{"compound": "ordered In0.25Al0.75N", "space_group": "Cm", "system": "point defect In_Al, Wyckoff 2a, (x, y, z) = (0.75, 0, 0.09), μi fixed by the compound's decomposition products", "method": "r²SCAN with HSE06 band edges", "midgap formation energy [eV]": -0.01}
{"compound": "Ga2 I6 Na1 Sc1", "space_group": "R3", "method": "r²SCAN+rVV10", "cell volume per atom [Å3/atom]": 37.2}
{"compound": "Mo1 P2 Rh1", "space_group": "P6_3/mmc", "method": "r2SCAN", "number of electrons in occupied 4d states per Mo atom": 5.4, "centre of gravity of the occupied Mo 4d states with respect to the Fermi energy [eV]": -3.38, "number of electrons in occupied 4d states per Rh atom": 8.2, "centre of gravity of the occupied Rh 4d states with respect to the Fermi energy [eV]": -3.49, "number of electrons in occupied 3p states per P atom": 3.4, "centre of gravity of the occupied P 3p states with respect to the Fermi energy [eV]": -4.92}
{"compound": "Bi1 O7 Sn2 Y1", "space_group": "Imma", "system": "electrons as charge carriers", "method": "HSE06 + SOC", "thermopower S with 1e+18 carriers/cm³ at 300 K [μV/K]": -434, "thermopower S with 1e+19 carriers/cm³ at 300 K [μV/K]": -241, "thermopower S with 1e+20 carriers/cm³ at 300 K [μV/K]": -88, "thermopower S with 1e+21 carriers/cm³ at 300 K [μV/K]": -42}
{"compound": "Cl1 H3 Li4 O3", "space_group": "P2_1/m", "system": "holes", "method": "HSE06 + SOC", "remark": "The holes are so heavy that they may hop rather than move in bands, which the calculation assumes", "(S²σ/τ)_max at T = 300 K [×10¹⁰ W/(m K² s)]": 7.9, "(S²σ/τ)_max at T = 600 K [×10¹⁰ W/(m K² s)]": 11, "(S²σ/τ)_max at T = 900 K [×10¹⁰ W/(m K² s)]": 11}
{"compound": "Cu1 Ga1 Mn1", "space_group": "P6_3/mmc", "method": "vdW-DF", "D(E) averaged from about 0.2 eV below to about 0.2 eV above EF [states/eV per atom]": 0.568, "spin polarisation in the vicinity of the Fermi level [%]": -34.13, "max. atomic spin moment ms [μB]": 2.994}
{"compound": "Ho1 Ir1 Sn1", "space_group": "P-62m", "method": "r2SCAN", "Ho 5d partial density of states at the Fermi level per eV per Ho atom": 0.61, "Ir 5d partial density of states at the Fermi level per eV per Ir atom": 0.50, "Sn 5s partial density of states at the Fermi level per eV per Sn atom": 0.018, "Sn 5p partial density of states at the Fermi level per eV per Sn atom": 0.55}
{"compound": "Pd1 Pt1 Sr2", "space_group": "P2_1/m", "method": "r2SCAN", "real part of the dielectric function at 633 nm": 0.86, "ε2 at 633 nm": 13}
{"compound": "In1 Mn1 S4 Sc1", "space_group": "Imma", "system": "temperature: 300 K", "method": "r2SCAN", "phonon frequency below which 50% of the heat is carried [cm-1]": 37, "phonon frequency below which 90% of the heat is carried [cm-1]": 112}
{"compound": "SiO2 (silicon dioxide)", "space_group": "R-3", "method": "r2SCAN", "distance to the convex hull [meV per atom]": 16, "cohesive energy (E_coh) [eV atom⁻¹]": 6.46, "density ρ [g/cm^3]": 1.86, "expt.": "SiO2 (amorphous, fused quartz): density 2200 kg/m³ (298 K); SiO2 (quartz, P3121): cohesive energy 434 kcal/mol"}
{"compound": "SnP2O7 (tin(IV) pyrophosphate)", "space_group": "P2_1/c", "method": "r2SCAN", "shear modulus [GPa]": 32.3, "modulus of elasticity in tension [GPa]": 78.2, "transverse contraction ratio": 0.21, "density ρ [g/cm^3]": 3.55, "bulk modulus under hydrostatic loading [GPa]": 43.5, "universal anisotropy index (5G_V/GR + KV/KR − 6)": 1.4}
{"compound": "NbP4S10Cl5", "space_group": "P-1", "method": "r²SCAN+rVV10", "mean atoms-in-molecules (AIM) charge on Nb [e]": 2.41, "mean atoms-in-molecules (AIM) charge on P [e]": 1.67, "mean atoms-in-molecules (AIM) charge on S [e]": -0.66, "mean atoms-in-molecules (AIM) charge on Cl [e]": -0.50}
{"compound": "GeS2 (germanium(IV) sulfide)", "space_group": "P4_2/nmc", "method": "r²SCAN+rVV10", "me* (∥ ab) [m_e]": 0.23, "electron effective mass along c [m_e]": 0.33}
{"compound": "CaMnSiO4(OH)", "space_group": "P212121", "method": "r²SCAN+U", "number of electrons in occupied 2p states per O atom": 5.2, "VBM-referenced center of mass of the occupied O 2p partial DOS [eV]": -3.98}
{"compound": "Pu1 Rb4 Sc3 Te8", "space_group": "R-3m", "method": "r²SCAN+rVV10 shifted to the HSE06 gap", "long-wavelength refractive index": 2.57, "high-frequency relative permittivity": 6.60, "index of refraction at 589 nm": 3.03, "double refraction at long wavelengths": 0.256, "birefringence at a wavelength of 589 nm": 0.633, "energy at which direct absorption first reaches 1 per micrometre [eV]": 1.99}
{"compound": "Sr6Co3FeO12", "space_group": "C2", "method": "r²SCAN+U", "remark": "without LO-TO splitting", "maximum zone-center phonon frequency (no LO-TO splitting) [cm-1]": 610}